{"compound": "beta-cristobalite SiO₂", "space_group": "I4̄2d, tetragonal", "system": "-4.5% equibiaxial strain in (110), other strain components zero", "method": "optB88-vdW", "calculated electronic band gap [eV]": 6.81, "observed": "unstrained SiO2 (phase not stated): band gap 9.0 eV (300 K)"}
{"compound": "Cs2LiLuI6", "space_group": "Fm-3m", "method": "r²SCAN+rVV10", "calculated electronic band gap [eV]": 3.64}
{"compound": "Cs₃Zr₂Br₉", "space_group": "R3m, rhombohedral", "method": "HSE06 hybrid DFT", "calculated electronic band gap [eV]": 1.43}
{"compound": "PbHfCl₆", "space_group": "P3̄1c, trigonal", "method": "r²SCAN+rVV10", "calculated electronic band gap [eV]": 3.23}
{"compound": "BeHgS₂", "space_group": "R3m, rhombohedral", "system": "uniaxial strain ε = +3.6% along [0001]", "method": "GW (G₀W₀@PBE)", "calculated electronic band gap [eV]": 1.23}
{"compound": "YZrI₆", "space_group": "P6̄2m, hexagonal", "method": "HSE06 hybrid DFT", "calculated electronic band gap [eV]": 1.64}
{"compound": "antifluorite Rb₂S", "space_group": "Fm3̄m, cubic", "system": "+1.2% equibiaxial strain in (110)", "method": "GW (G₀W₀@PBE)", "calculated electronic band gap [eV]": 3.55}
{"compound": "CsSbF₆", "space_group": "R3̄, rhombohedral", "method": "DD-r²SCANH with spin-orbit coupling", "calculated electronic band gap [eV]": 11.83}